DFT results

[r2SCAN] CePd2Sn4 (space group Cmcm), 119Sn Mössbauer spectrum: site-averaged isomer shift δIS (CaSnO3 or SnO2 reference) = 2.07 mm/s
[r2SCAN] CuAuSn6 (space group C2/m), Sn-119 Moessbauer spectrometry: site-averaged isomer shift δIS (CaSnO3 or SnO2 reference) = 2.36 mm/s
[r2SCAN+rVV10] BaSrSn2Bi (space group Imm2), 119Sn Mössbauer spectrum: site-averaged isomer shift δIS (CaSnO3 or SnO2 reference) = 2.17 mm/s
[r2SCAN+rVV10] MgSn2Se4 (space group C2), 119Sn Mössbauer spectrum: site-averaged isomer shift δIS (CaSnO3 or SnO2 reference) = 2.66 mm/s
[r2SCAN] Sc2Sn5 (space group Pmmn), Sn-119 Moessbauer spectrometry: site-averaged isomer shift δIS (CaSnO3 or SnO2 reference) = 2.18 mm/s
[r2SCAN] La2Au4InSn3 (space group P-4m2), Sn-119 Moessbauer spectrometry: site-averaged isomer shift δIS (CaSnO3 or SnO2 reference) = 1.77 mm/s
[r2SCAN] CaZn2Sn2 (space group P4/nmm), Sn-119 Moessbauer spectrometry: site-averaged isomer shift δIS (CaSnO3 or SnO2 reference) = 2.00 mm/s
[r2SCAN] BaSn3 (space group R-3m), Sn-119 Moessbauer spectrometry: site-averaged isomer shift δIS (CaSnO3 or SnO2 reference) = 2.52 mm/s
[r2SCAN] Ba2Ga5Sn3 (space group P-4m2), Sn-119 Moessbauer spectrometry: site-averaged isomer shift δIS (CaSnO3 or SnO2 reference) = 2.16 mm/s
[r2SCAN] La2Rh4Sn3Bi (space group P-4m2), Sn-119 Moessbauer spectrometry: site-averaged isomer shift δIS (CaSnO3 or SnO2 reference) = 1.70 mm/s
[r2SCAN] Ba3Fe2Sn7 (space group Cmmm), Sn-119 Moessbauer spectrometry: site-averaged isomer shift δIS (CaSnO3 or SnO2 reference) = 2.26 mm/s
[r2SCAN] La2Ag4InSn3 (space group P-4m2), Sn-119 Moessbauer spectrometry: site-averaged isomer shift δIS (CaSnO3 or SnO2 reference) = 1.83 mm/s